formula; symmetry; theory; remark; result; experimental value
Ru₃HfC; Pm3̄m, no. 221; r2SCAN; -; "density 12.25 g/cc; energy relative to competing phases 36 meV/atom; atomization energy per atom 6.97 eV/atom; density of states at the Fermi energy 0.26 per eV per atom"; -
C₆H₂₀BGaO; P1̄, no. 2; r²SCAN+rVV10; -; density 1.29 g/cc; -
a-SiAlOxNy (Si:Al = 67:33, O:N = 62:38); -; r²SCAN+rVV10; a learned potential made the glass; density 2.82 g/cc; -
Gd2Fe2CP2; C2/m; r2SCAN; -; "density 7.55 g/cc; energy relative to competing phases 160 meV/atom; atomization energy per atom 5.40 eV/atom; density of states at the Fermi energy 0.46 per eV per atom"; -
CoPd5Te4; I222; r2SCAN; -; "density 9.50 g/cc; energy relative to competing phases 66 meV/atom; atomization energy per atom 3.71 eV/atom; density of states at the Fermi energy 0.44 per eV per atom"; -
V₆O₁₁; Cmcm, no. 63; r²SCAN+U; -; density 4.29 g/cc; -
a-Zn₀.₄₃In₀.₃₃Sn₀.₂₄O₁.₄₁; -; r²SCAN+rVV10; a learned potential made the glass; density 6.34 g/cc; -
ordered V₃Ga₀.₅Al₀.₅; Pm3̄, no. 200; r2SCAN; -; density 5.94 g/cc; -
a-Al₀.₄₅Sr₀.₃₃Hf₀.₂₂O₁.₄₄₅; -; r²SCAN+rVV10; a learned potential made the glass; density 5.01 g/cc; -
a-P₀.₁₄Se₀.₈₆; -; r²SCAN+rVV10; a learned potential made the glass; density 4.04 g/cc; -
Ba2In7Ga; P-4m2; r2SCAN; -; density 6.47 g/cc; -
PtPd₃Y₂Ge₄; P4̄m2, no. 115; r2SCAN; -; density 8.90 g/cc; -
Sr8Bi4O17; Cm; r2SCAN; -; "density 6.30 g/cc; energy relative to competing phases 62 meV/atom; atomization energy per atom 4.66 eV/atom"; -
amorphous Al65Si35 oxynitride with 43% N; -; r²SCAN+rVV10; a learned potential made the glass; "density 3.047 g/cc; elastic modulus (E) 181.642 GPa; mean cation coordination number 4.269; average bond distance 1.802 angstrom; formation energy per atom -2.245 eV/atom"; -
a-Ga₀.₂₁Ge₀.₃₉Se₀.₄; -; r²SCAN+rVV10; a learned potential made the glass; "density 4.976 g/cc; elastic modulus (E) 50.284 GPa; average coordination number Z 3.423; average bond distance 2.479 angstrom; formation energy per atom -0.227 eV/atom"; -
KSbF₆; R3̄, no. 148; r2SCAN; -; "density 3.831 g/cc; nearest-neighbor distance averaged over all atoms 2.015 angstrom; mean distance d_avg of the 6 nearest atoms from the Sb site 1.895 angstrom"; KSbF6 (cubic, Ia-3): density = 3.457 g/cm³